First-principles data

Crystal  Symmetry  Case  Method  Remark  Result
KMnC4Sb (001) surface  No. 71  -  r²SCAN  -  surface energy 0.10 J/m²
Y4GeSiC  No. 63  -  r²SCAN  -  mean Bader charge (Y) 1.69 e; mean Bader charge (Ge) -2.23 e; mean Bader charge (Si) -2.28 e; mean Bader charge (C) -2.24 e
Sc2Co  No. 12  -  r²SCAN  -  resistivity times mean free path along worst axis 39.4 ×10⁻¹⁶ Ω m²
BiCuOS  No. 129  mobile holes (h⁺)  r2SCAN+SOC  The undoped crystal's own electrons and holes change the coefficient by 10 μV/K or more up to 10¹⁹ per cm³ at 600 K and up to 10²⁰ at 900 K, and the second set's often at heavier doping and lower temperature too. Those values, of which some even have their sign reversed, hang on the gap, and on giving electrons and holes the same relaxation time. r2SCAN usually makes a gap too narrow. HSE06 gives these bands a gap of 0.97 eV  Seebeck coefficient at 300 K (doping 1e+18 per cm³) 651 μV/K; Seebeck coefficient at 300 K (doping 1e+19 per cm³) 456 μV/K; Seebeck coefficient at 300 K (doping 1e+20 per cm³) 265 μV/K; Seebeck coefficient at 300 K (doping 1e+21 per cm³) 113 μV/K
cubic RbCdF3  Pm-3m  electrons  r2SCAN+SOC  -  highest power factor over relaxation time (300 K) 2.8 ×10¹⁰ W/(m K² s); highest power factor over relaxation time (600 K) 7.8 ×10¹⁰ W/(m K² s); highest power factor over relaxation time (900 K) 14 ×10¹⁰ W/(m K² s)
NiP2S6  C2  -  r2SCAN+rVV10  -  highest phonon frequency 588 cm-1; highest longitudinal phonon frequency at gamma 588 cm-1; mean phonon frequency 278 cm-1; Debye temperature of the mean phonon frequency 534 K; widest phonon gap 98 cm-1; zero point energy 51.8 meV/atom
ZrTiCoPd  No. 99  -  r²SCAN  -  electrons per atom (filled shells, Pd 4d) 9.2; band centre from the Fermi level (filled shells, Pd 4d) -3.81 eV
Rb2N2Te  No. 15  -  r2SCAN+rVV10  -  quadrupole coupling size (N) 5.28 MHz; highest NQR line (N) 3.96 MHz; field gradient Vzz (Te) 0.21 ×10²¹ V/m²; field gradient's asymmetry (Te) 0.92
TaMn3Pt12  P4/mmm  -  r²SCAN  -  states at the Fermi level per eV per atom of its element (Ta 5d) 0.34; states at the Fermi level per eV per atom of its element (Mn 3d) 0.19; states at the Fermi level per eV per atom of its element (Pt 5d) 0.68
CaAg(001) on top of TaAs2(20-1)  -  -  r2SCAN+rVV10  -  work of separation 2.04 J/m²; shortest distance across 2.57 Å; contact potential -2.03 eV
wesselsite (SrCuSi4O10)  -  -  r2SCAN and HSE06  -  static dielectric constant 5.7
Fr2TlRhF6 (110) surface  No. 225  slab thickness = 9.8 Å  r²SCAN  -  surface ionization energy 5.04 eV